Calculated properties

ordered Ta0.5Nb0.5Ru (P4/mmm, No. 123); GGA-PBEsol; volume of the unit cell (4 atoms): 62.27 Å³